Formula	Symmetry	Method	Result
CeHf₃O₈	P1	DFT (r2SCAN)	hole Fröhlich polaron binding energy 252 meV
Nb₂Se₉	P1̄	DFT (r2SCAN)	hole Fröhlich polaron binding energy 26 meV; electron Fröhlich polaron binding energy 15 meV
chalcopyrite MgSnAs2	I-42d	DFT (r2SCAN)	hole Fröhlich polaron binding energy 8 meV; electron Fröhlich polaron binding energy 4 meV
2H-MoSe2	P63/mmc	DFT (r2SCAN)	hole Fröhlich polaron binding energy 1 meV; electron Fröhlich polaron binding energy 1 meV